* H4Zr (C2/c): rev-vdW-DF2 volume of the conventional unit cell 1940 Å³, number of formula units Z 4
* CsI6RbTe (F-43m): PET-OMat-S (machine-learned potential) unit cell volume 1742 Å³, number of formula units Z 4
* In2P3Tl (I-4m2): r2SCAN+D3(BJ) unit cell volume (Z = 2) 311.0 Å³, volume per atom 25.91 Å³
* YMn2SiP (I4mm): TM cell volume (Z = 2) 146.2 Å³
* HfMoO6Ta (P-31c): r2SCAN+U cell volume 217.3 Å³, number of formula units Z 2, volume per atom 12.07 Å³
* AsGaIn3N3 (P3m1): GGA-PBEsol volume of the conventional unit cell 135.8 Å³, number of atoms in the cell 8
* YAgTeS (P21): r2SCAN+rVV10 volume of the conventional unit cell 202.3 Å³, number of atoms in the cell 8
* K3NaFeCl6 (R-3m): GGA-PBEsol volume of the unit cell (hexagonal axes) 930.1 Å³, number of atoms in the cell 33